Simulation summary

r²SCAN + spin-orbit coupling run on Al2GeS (I-42d) finished: undoped thermopower S at 900 K with relaxation time inversely proportional to the DOS = -808 μV K⁻¹
DFT (r2SCAN) run on ZrFe4P12 (Im-3) finished: interband threshold energy E_ib = 0.70 eV, solar absorptance α_s (opaque) = 52 %, T_vis of a 10 nm film = 25 %, interband ε_2 averaged over 800–2500 nm = 15
r²SCAN+rVV10 with HSE06 band edges run on RbO(001) (Immm)/Cu2GeS3(010) (Cc) heterointerface finished: VBM of RbO relative to Cu2GeS3 = -0.221 eV, CBM of RbO relative to Cu2GeS3 = 2.05 eV
DFT (r2SCAN) run on YAgS2 (P3m1) finished: cell volume per atom = 23.4 Å³/atom